Calculated properties

## MgV2(PO4)2(OH)2 in P-1
r²SCAN+U results
EFG tensor eigenvalue Vzz for Mg: -0.77 ×10²¹ V/m²
EFG asymmetry parameter η at the Mg site: 0.81
abs(CQ) for Mg: 3.69 MHz
highest Mg NQR frequency: 1.01 MHz
EFG tensor eigenvalue Vzz for H: 3.76 ×10²¹ V/m²
EFG asymmetry parameter η at the H site: 0.06

## SrVO3 in P63/mmc, u: 7.0, double counting: following, bands: r2scan, kelvin: 600
r²SCAN+DMFT at 600 K with U = 7 eV, paramagnetic results
paramagnetic DMFT band gap: 0.0 eV
maximum persistent local moment μ_loc (one Cartesian component, paramagnetic DMFT): 0.50 μB
maximum root-mean-square z component of the instantaneous local moment in DMFT: 1.55 μB

## La2ZnFeO6 in R-3
Meep, on r²SCAN with the gap of HSE06 results
ER of the wire-grid polarizer (WGP) at 248 nm: 34.5 dB
transmittance of the wire-grid polariser at a wavelength of 248 nm: 43 %

## CoNi5 in P2/m, +1.5% biaxial strain in the (100) plane, other dimensions held
PBEsol results
average nearest-neighbor distance: 2.454 Å
minimum first-shell distance around Co: 2.457 Å
longest Co bond length in the first coordination shell: 2.479 Å

## ZrTe2 in C2/m
HSE06 results
computed band gap Eg: 0.00 eV

## Mo2TaNb3Al2C6 in Pm
r2SCAN results
theoretical density: 7.910 g/cm3
average nearest-neighbor distance: 2.126 Å
lattice parameter a: 5.383 Å
unit-cell parameter b: 3.107 Å
lattice parameter c: 9.922 Å
lattice parameter β (conventional cell): 100.4 degrees

## chalcopyrite-type ZnSiP2
r²SCANh results
elastic stiffness c33: 150 GPa
elastic stiffness c44: 78.3 GPa
elastic stiffness c66: 75.8 GPa

## monazite-type YPO4
r²SCAN+rVV10 results
ΔHf: -3.33 eV per atom

## Sc4ZnGeC2 in P-6m2
r2SCAN results
unscreened Drude plasma frequency ħω_p: 3.87 eV
minimum unscreened plasma energy over polarizations: 0.70 eV
lowest plasmon energy ħω_pl: 13.09 eV
localized surface plasmon resonance quality factor −ε1/ε2 at 633 nm: 0.03
percentage of solar radiation absorbed by an opaque slab: 48 %
T_lum (film thickness 10 nm): 32 %

## KLi4TlBi2 in P4/mmm
HSE06 results
computed band gap Eg: 0.24 eV

## Ibam SiSe2(100) on Fddd Ag2SO4(001)
r²SCAN+rVV10 results
work of separation: 0.44 J m⁻²
shortest film–substrate distance: 2.61 Å
interface dipole potential step ΔV: -0.77 eV

## C10H15ClN4OSZn in P-1
r²SCAN+rVV10 results
electron effective mass for density of states calculations: 11 mₑ
conduction-band effective DOS at 300 K: 9.5e+20 cm⁻³
energy separation between the two lowest conduction bands: 0.19 eV
hole effective mass: 6.9 mₑ
m*_DOS,h: 5.8 mₑ
effective valence band density of states (300 K): 3.5e+20 cm⁻³

## In3SiF7 in Cm
r²SCAN+rVV10 results
remark: has imaginary modes
frequency of the most unstable phonon mode: -56 cm⁻¹
phonon cut-off frequency ν_max: 763 cm⁻¹
highest LO phonon frequency at Γ: 763 cm⁻¹

## KYF4 in P31
r2SCAN results
electron effective mass for density of states calculations: 0.59 mₑ
conduction-band effective DOS at 300 K: 1.1e+19 cm⁻³
energy separation between the two lowest conduction bands: 0.80 eV
m*_DOS,h: 24 mₑ
effective valence band density of states (300 K): 2.9e+21 cm⁻³
splitting of the top two valence bands: 0.00 eV

## monoclinic HfO2 in P21/c, Mg on Hf's site next to interstitial H
HSE06 results
remark: the host may rearrange around Mg_Hf–H_i(+1)
transition level ε(-/+) measured from the VBM: 1.01 eV
transition level ε(-/+) measured down from the CBM: 4.67 eV

## Pb2Cd2SnSe5 in C2/m, V_Cd (q = 0) center, 30-atom cell, from the pure elements
PBEsol results
formation enthalpy: 1.11 eV

## KSeO2Cl in P21/m
PBEsol results
remark: without LO-TO splitting
top zone-centre optical mode: 883 cm⁻¹

## KLiNpBr6 in P-31c
r²SCAN+rVV10 results
magnitude of ms(Np) with SOC: 2.82 μB

## Ce4ThO10 in I4/m
r2SCAN results
splitting of the top two valence bands: 0.00 eV

## TaNi2TeSe in Pnma
r²SCAN+rVV10 results
imaginary part of the interband dielectric function at 0.5 eV: 5.0
imaginary part of the interband dielectric function at 0.75 eV: 7.7
imaginary part of the interband dielectric function at 1 eV: 13
imaginary part of the interband dielectric function at 1.25 eV: 15
imaginary part of the interband dielectric function at 1.5 eV: 20
imaginary part of the interband dielectric function at 2 eV: 17

## ZnS/ZnxMg1−xS (x = 0.625) interface, coherently strained to (001)-oriented ZnS
HSE06 + spin-orbit coupling results
conduction band offset (second layer relative to the first layer): 0.0250 eV
valence band offset (first layer relative to the second layer): 0.292 eV
computed band gap Eg of the first layer: 3.39 eV
computed band gap Eg of the second layer: 3.70 eV

## C24H18N10O10 in P-1
r²SCAN+rVV10 results
average QTAIM atomic volume of C: 9.4 Å³
average QTAIM atomic volume of H: 5.1 Å³
average QTAIM atomic volume of O: 16.2 Å³
average QTAIM atomic volume of N: 11.6 Å³

## SrCaSi in Pnma
r2SCAN results
remark: without LO-TO splitting
top zone-centre optical mode: 245 cm⁻¹

## SrCu2Ge in R-3m
MACE-MPA-0 (machine-learned potential) results
softest optical mode frequency at q = 0 (negative if unstable): 46.53 cm⁻¹

## NaCdSbS3 in C2/c
r²SCAN shifted to the HSE06 gap results
computed absorption edge offset above Eg: 0.30 eV
photon energy at which the direct absorption coefficient reaches 10 μm⁻¹: 3.02 eV
coefficient of direct absorption for 589 nm light: 0.00 per μm
photovoltaic efficiency limit of a 0.5 μm film from direct optical transitions: 8.1 %

## Pt2SnS6 in C2/m
r²SCAN+rVV10 results
elastic constant C11: 35.8 GPa
elastic constant C12: 17.0 GPa
elastic constant C13: 19.9 GPa
elastic constant C22: 175 GPa
elastic constant C23: 44.3 GPa
elastic constant C33: 157 GPa

## La6CuTe5 in C2/m
r²SCAN+rVV10 results
shear modulus G: 26.9 GPa
modulus of elasticity: 69.7 GPa
Poisson's ratio ν: 0.30
theoretical density: 6.45 g/cm3
bulk modulus under hydrostatic loading: 57.0 GPa
universal anisotropic index: 2.0

## C4H4N2 in P21/c
HSE06 results
computed direct band gap: 4.38 eV
computed Eg (with SOC): 4.01 eV

## SiH3I in Pmn21, on the lattice of SiH3Br
rVV10 results
softest optical mode frequency at q = 0 (negative if unstable): 39.93 cm⁻¹

## BaIn2Te4 in Cccm, carriers: holes
HSE06 with spin-orbit coupling where it matters, averaged at 300 K, over all directions results
average effective mass of holes with the HSE06 hybrid functional: 0.44 mₑ

## (100) VCr8 surface in I4/mmm, 8.5 Å film
rMS-RPBEl results
remark: doubtful: it includes the strain energy of another functional's geometry
γ_surf: 3.81 J m⁻²

## C12H14O4S3 in P-1
r²SCAN+rVV10 results
electron effective mass for density of states calculations: 6.0 mₑ
conduction-band effective DOS at 300 K: 3.7e+20 cm⁻³
energy separation between the two lowest conduction bands: 0.23 eV
hole effective mass: 9.5 mₑ
m*_DOS,h: 9.4 mₑ
effective valence band density of states (300 K): 7.3e+20 cm⁻³